According to r2SCAN+U, the neutral Vac_Si defect in Cr2SiO4 (chromium(II) orthosilicate) in Fddd (Si-rich) has a change in total magnetic moment of 0.0 μB.

At the r²SCAN level, AlPd2Ba in R-3m shows a bulk elastic modulus of 58 GPa.

According to r2SCAN+rVV10, Fm-3m Co2MnSi(110) on Fd-3m Ge(110) has a minimum atom–atom distance between film and substrate of 2.30 Å and an interface dipole of 0.206 eV.

At the r2SCAN+rVV10 level, melt-quenched amorphous Se0.49Ga0.26Ge0.25 (remark: a learned potential made the glass) shows a high-frequency dielectric constant of 10.2 and a static relative permittivity of 16.8.

According to r²SCAN, an α-yttrium fluorosulfide(100) slab in P4/nmm (YSF termination above YSF, from the bulk band edges) has a surface electron affinity of 4.04 eV.

According to RPBE, zinc-blende cadmium sulfide in F-43m has a bulk elastic modulus of 47 GPa. Experiment gives CdS (hexagonal, P63mc) a bulk modulus of 59 GPa (polycrystal, 293 K).

At the r2SCAN+rVV10 level, amorphous In71Ge29 oxide (remark: a learned potential made the glass) shows a constant-volume specific heat (harmonic approximation, 100 K) of 0.175 kJ/(kg K), a constant-volume specific heat (harmonic approximation, 150 K) of 0.253 kJ/(kg K), a constant-volume specific heat (harmonic approximation, 200 K) of 0.313 kJ/(kg K), a constant-volume specific heat (harmonic approximation, 250 K) of 0.358 kJ/(kg K), a constant-volume specific heat (harmonic approximation, 300 K) of 0.391 kJ/(kg K) and a constant-volume specific heat (harmonic approximation, 400 K) of 0.433 kJ/(kg K).

According to r²SCAN, Zr5Hf3N8 in R-3m (remark: metallic, and in good metals electrons carry most of the heat) has a Pugh's ductility index (B/G) of 1.66, a longitudinal acoustic velocity of 7.08 km/s, a sound velocity vT (shear mode) of 4.09 km/s, an average sound speed v_avg of 4.54 km/s, a θD of 592 K and an amorphous limit of the lattice thermal conductivity of 1.6 W m⁻¹ K⁻¹.

At the r²SCAN level, Zn16Nb in Cmcm (remark: metallic, and in good metals electrons carry most of the heat) shows a Pugh's ductility index (B/G) of 2.62, a longitudinal acoustic velocity of 4.48 km/s, a sound velocity vT (shear mode) of 2.25 km/s, an average sound speed v_avg of 2.53 km/s, a θD of 308 K and an amorphous limit of the lattice thermal conductivity of 0.84 W m⁻¹ K⁻¹.

At the r²SCAN level, In2MgSc9 in P4/mmm shows a ⟨q_Bader⟩(Sc) of 0.64 e and a ⟨q_Bader⟩(In) of -2.45 e.

At the r2SCAN+U level, WCoSrBaO6 in R3m shows an energy separation to the next valence band of the same spin of 0.01 eV.

According to r2SCAN with HSE06 band edges, Be/In2AsP(001) (remark: this method failed a lab check: a barrier's change between two contacts on one III–V crystal; this method failed a lab check: a barrier's change between two nitrides or other such compounds on Si or Ge) has a barrier height ΦBn of -0.28 eV and a barrier height ΦBp of 1.03 eV.

At the r²SCAN level, VCeO4Cl in C2/m (temperature: 300 K) shows an ω at 50% κph accumulation (100 nm grains) of 60 cm^-1 and an ω at 90% κph accumulation (100 nm grains) of 315 cm^-1.

At the r²SCAN level, GaIn2Ni9 in P4/mmm (remark: metallic, and in good metals electrons carry most of the heat) shows a Pugh's ductility index (B/G) of 2.29, a longitudinal acoustic velocity of 5.51 km/s, a sound velocity vT (shear mode) of 2.89 km/s, an average sound speed v_avg of 3.24 km/s, a θD of 419 K and an amorphous limit of the lattice thermal conductivity of 1.2 W m⁻¹ K⁻¹.

According to r2SCAN with spin–orbit coupling, electron transport in ScPSe4 in P-1 (remark: The undoped crystal's own electrons and holes change the coefficient by 10 μV/K or more up to 10¹⁸ per cm³ at 900 K, and the second set's often at heavier doping and lower temperature too. Those values hang on the gap, and on giving electrons and holes the same relaxation time. r2SCAN usually makes a gap too narrow. HSE06 gives these bands a gap of 1.72 eV) has a peak τ-scaled power factor σS²/τ at room temperature of 7.3 ×10¹⁰ W/(m K² s), a peak τ-scaled power factor σS²/τ at 600 K of 15 ×10¹⁰ W/(m K² s) and a peak τ-scaled power factor σS²/τ at 900 K of 21 ×10¹⁰ W/(m K² s).

According to r2SCAN+rVV10, P4/mmm TiAl(101) on P63/mmc InGaO3(0001) has a minimum atom–atom distance between film and substrate of 1.80 Å and an interface dipole of -0.14 eV.